{"formula": "InAl₂N₃", "sg": "#9", "xc": "r2SCAN", "static dielectric constant": 9}